Calculated properties

## HfTi3Ge2 (P-3m1)
SevenNet-l3i5 (machine-learned potential) results
remark: without LO-TO splitting
highest-frequency Γ mode without LO–TO splitting: 283 1/cm

## pyrochlore Eu2Ir2O7
DFT (r2SCAN) results
reflection dip wavelength λ_dip: 670 nm
reflectance at the dip minimum: 1 %

## CdTeI (C2/m, monoclinic)
hybrid DFT (HSE06) results
HSE06 Fermi surface complexity factor for electrons: 2.2
smallest principal electron effective mass (HSE06): 0.16 mₑ
HSE06 electron effective mass along the heaviest direction: 0.47 mₑ
smallest HSE06-calculated vertical energy difference between the electron band and the next band near the CB edge: 1.03 eV
assured Nv*K* for electrons (HSE06): 2.2
assured DOS mass md* for electrons from HSE06: 0.48 mₑ

## YMnIrSi2 (I-4m2, tetragonal)
DFT (r2SCAN) results
stiffness matrix element C11: 255 GPa
stiffness matrix element C12: 93.1 GPa
stiffness matrix element C13: 95.6 GPa
stiffness matrix element C33: 261 GPa
stiffness matrix element C44: 101 GPa
stiffness matrix element C66: 95.9 GPa

## MgAlBO4 (Pnma, orthorhombic)
GW (G0W0 from r2SCAN) results
computed minimum direct band gap: 10.05 eV
Z_VBM: 0.82
quasiparticle weight at the conduction band minimum: 0.87

## BiPtSbO6 (P-31c, trigonal), conduction-band electrons
HSE06 + spin-orbit coupling results
(S²σ/τ)_max at T = 300 K: 19 ×10¹⁰ W/(m K² s)
(S²σ/τ)_max at T = 600 K: 37 ×10¹⁰ W/(m K² s)
(S²σ/τ)_max at T = 900 K: 44 ×10¹⁰ W/(m K² s)

## CaMgBiI (R-3m, rhombohedral)
r2SCAN+rVV10 results
ΔE_hull: 13 meV atom⁻¹
atomisation energy per atom: 3.12 eV atom⁻¹
calculated density: 4.87 g/cm3
formation enthalpy with spin-orbit coupling: -1.092 eV atom⁻¹

## BiInGeO5 (C2/c, monoclinic)
DFT (r2SCAN) results
me* at 4° from [101]: 0.57 mₑ
me* at 8° from [10−1]: 1.8 mₑ
effective mass of electrons along the crystallographic b axis: 2.8 mₑ

## defect chalcopyrite ZnGa2Te4 (I-4), Ga vacancy, site 2b at 0 0 0.5
r2SCAN+rVV10 with HSE06 band edges results
(2-/3-) charge transition level above the VBM: 1.22 eV
(2-/3-) charge transition level below the CBM: 0.59 eV

## Rb2MnVF6 (Fm-3m, cubic)
r2SCAN + spin-orbit coupling results
V orbital magnetic moment (spin quantization axis along a): -0.027 μ_B

## CaBi6V4O20 (P-1, triclinic), conduction-band electrons
HSE06 + spin-orbit coupling results
remark: The electrons are so heavy that they may hop rather than move in bands, which the calculation assumes
Seebeck coefficient at 900 K and a carrier concentration of 1e+18 cm⁻³: -769 μV/K
Seebeck coefficient at 900 K and a carrier concentration of 1e+19 cm⁻³: -570 μV/K
Seebeck coefficient at 900 K and a carrier concentration of 1e+20 cm⁻³: -372 μV/K
Seebeck coefficient at 900 K and a carrier concentration of 1e+21 cm⁻³: -174 μV/K

## PdIrBr6 (C2/m, monoclinic)
r2SCAN+rVV10 results
magnetic moment: 0.0 Bohr magnetons per atom

## Sr3LuIrO6 (R-3c), gap: HSE06, wavelength: 285, period: 100, width: 30, height: 150
Meep, on r2SCAN with the gap of HSE06 results
285 nm extinction ratio as a wire-grid polarizer: 6.5 dB
transmission of the wire grid at 285 nm: 81 %

## Nb10Mo (C2/m, monoclinic), under 2 GPa pressure
DFT-PBEsol results
density of states N(E) averaged over approximately EF ± 0.4 eV: 1.259 states/eV per atom

## CrV3(PO4)6 (R3)
r2SCAN+U results
average spin moment per Cr atom including induced moments: 3 μ_B

## SrAg2O2 (I41/amd, tetragonal)
DFT (r2SCAN) results
EFG Vzz (O): -5.12 ×10²¹ V/m²
electric field gradient asymmetry η at the oxygen nucleus: 0.29
O quadrupolar coupling constant CQ (absolute value): 3.17 MHz
highest nuclear quadrupole resonance frequency of oxygen: 0.936 MHz

## Ba2IrPtZn6 (110) (Fm-3m, cubic), 4 Zn termination above Ba2IrPtZn2 and, on the other side, Ba2IrPtZn2 termination above 4 Zn
DFT (r2SCAN) results
mean surface energy γ: 1.05 J/m^2
average isotropic surface stress (positive = tensile): 0.6 N/m

## CaAu2Ga5 (C2/m)
DFT (r2SCAN) results
shortest Au–Ga bond length: 2.55 Å
shortest Ca–Au bond length: 3.15 Å

## LiTi2Te4 (P-3m1)
r2SCAN+rVV10 results
enthalpy of formation: -0.9 eV atom⁻¹

## A-site-ordered perovskite calcium copper ruthenate
hybrid DFT (HSE06) results
computed band-gap energy: 0.4 eV

## Ti2O(0001) [P-3m1]/Ga2O3(0001) [R-3c] stack
r2SCAN+rVV10 with HSE06 band edges results
remark: this method failed a lab check: a barrier's change between two metals on one substrate
n-type Schottky barrier height: 0.26 eV
p-type Schottky barrier height: 4.38 eV

## Ba3Sc2Cu2O5S2 (I4/mmm, tetragonal), biaxial ε∥ = +1%, (110) plane
DFT (r2SCAN) results
cell volume per atom: 17 Å³ per atom

## spinel Mn2FeO4 (I41/amd, tetragonal)
r2SCAN+U results
average net Bader charge per Mn atom: 1.80 e
average net Bader charge per Fe atom: 1.48 e
average net Bader charge per O atom: -1.27 e

## Mg2Pt5Sn (Pbam)
DFT (r2SCAN) results
intraband plasma frequency: 2.67 eV
RMS Fermi velocity: 5.86 ×10⁵ m/s
figure of merit ρ0λ: 42.4 ×10⁻¹⁶ Ω m²
smallest intraband plasma frequency: 2.59 eV
maximum Drude plasma frequency: 2.79 eV
product of resistivity and electron mean free path along the most favourable axis: 39.3 ×10⁻¹⁶ Ω m²